Calculated properties

r²SCAN run on Ba3Pd3Zn8 (Immm) finished: hull distance = 64 meV per atom, cohesive energy = 2.53 eV atom⁻¹, DOS at the Fermi level = 0.47 per eV per atom, bare Sommerfeld coefficient = 15.4 mJ/(mol K²), calculated density = 6.74 g/cc
r²SCAN run on Y2Ag3Sn (Fmmm) finished: hull distance = 76 meV per atom, cohesive energy = 3.77 eV atom⁻¹, DOS at the Fermi level = 0.57 per eV per atom, bare Sommerfeld coefficient = 7.98 mJ/(mol K²), calculated density = 7.49 g/cc, formation energy with SOC = -0.417 eV atom⁻¹
r²SCAN run on CuGa8 (I4/mmm) finished: hull distance = 161 meV per atom, cohesive energy = 2.83 eV atom⁻¹, DOS at the Fermi level = 0.30 per eV per atom, bare Sommerfeld coefficient = 6.39 mJ/(mol K²), calculated density = 6.87 g/cc
r2SCAN+rVV10 run on Ca2PtBi (P4/mmm) finished: hull distance = 144 meV per atom, cohesive energy = 4.16 eV atom⁻¹, DOS at the Fermi level = 0.28 per eV per atom, bare Sommerfeld coefficient = 2.68 mJ/(mol K²), calculated density = 8.04 g/cc, formation energy with SOC = -0.850 eV atom⁻¹